| Formula | Space group | System | Functional | Remark | Result |
|---|---|---|---|---|---|
| AgIn3Se5 | P1 | - | HSE06 + spin-orbit coupling | - | thermopower of the undoped material at 900 K assuming DOS-proportional scattering -717 uV/K |
| ordered Sc0.25Ga0.75N | Cm | - | DFT-r2SCAN | - | slope of the CB edge energy vs. temperature at T = 300 K in a fixed cell -0.20 meV/K; fixed-lattice zero-point renormalisation of the conduction band edge -89 meV; conduction band edge shift at 300 K (fixed lattice) -125 meV |
| a-As0.2Sb0.2Se0.6 | - | - | r2SCAN+rVV10 | a learned potential made the glass; this method failed its lab check; its conductivities tend to be low | κ_AF(100 K) 0.145 W/(m K); κ_AF(150 K) 0.154 W/(m K); κ_AF(200 K) 0.158 W/(m K); κ_AF(250 K) 0.159 W/(m K); κ_AF(400 K) 0.162 W/(m K); κ_AF(500 K) 0.162 W/(m K) |
| Lu6RuO12 | R-3 | at 600 K | DFT-r2SCAN | - | cutoff frequency for 50% of the phonon heat transport 46 1/cm; cutoff frequency for 90% of the phonon heat transport 320 1/cm |
| Th2BeC2 | I4/mmm | - | DFT-r2SCAN | - | mean Bader basin volume V_Bader of Th 21.7 Å3; mean Bader basin volume V_Bader of Be 3.9 Å3; mean Bader basin volume V_Bader of C 19.1 Å3 |
| Ag4Sn3Se8 | R-3m | neutral antisite silver on the tin sublattice (Ag_Sn), 30-atom cell, from the pure elements | DFT (LDA) | doubtful: it includes the strain energy of another functional's geometry | energy of formation 1.0 eV |
| P6_3/mmc Cr2AlC(0001) deposited on P-6m2 InSe(0001) | - | - | r2SCAN+rVV10 | - | shortest nearest-neighbour distance across the interface 2.31 angstrom; interfacial dipole -0.326 eV |
| Ni3VS4 | P-43m | - | DFT-r2SCAN | - | net magnetic moment μ 0.4 μB/atom |